CrW$_3$ [Cmmm, #65] was studied in SevenNet-l3i5 (machine-learned potential), where its minimum optical phonon frequency ω$_{min}$ at the Γ point (imaginary modes negative) equals 70.69 cm⁻¹.

Within r2SCAN meta-GGA, Ga$_3$La$_5$Pd$_2$ [Cmcm, #63] is found to have a theoretical energy gap of 0.00 eV.

MgMoO [Cm] was studied in r2SCAN meta-GGA, where its formation energy equals -1.89 eV atom⁻¹.

Within r2SCAN+rVV10, AcBr$_6$K$_3$ [P2$_1$/c, #14] is found to have an occupied Br 4p band center relative to the valence band maximum of -0.71 eV.

Within WC, the (11-20) surface of Ga4NP3 [P3m1] (9.2 Å film) is found to have a theoretical energy gap of 1.04 eV.

Ag$_2$Al$_7$Mg$_3$ [R$\bar{3}$m, #166] was studied in r2SCAN meta-GGA, where its interband ε$_2$ at 3 eV equals 11 and its interband ε$_2$ at 5 eV equals 2.3.

kesterite copper zinc germanium sulfide (-3% (110) biaxial strain) was studied in r2SCAN meta-GGA, where its minimum optical phonon frequency ω$_{min}$ at the Γ point (imaginary modes negative) equals 72.38 cm⁻¹.

Within r2SCAN meta-GGA, Mg$_3$Pd$_2$Sr$_4$ [C2/m, #12] is found to have a free-carrier plasma frequency of 3.15 eV, an rms band velocity at the Fermi level of 4.33 ×10⁵ m/s, a ρ$_{0λ}$ product of 23.6 ×10⁻¹⁶ Ω m², a minimum plasma energy ħω_p of 2.92 eV, an ω$_p$,max of 3.26 eV and a resistivity × MFP along the best axis of 21.3 ×10⁻¹⁶ Ω m².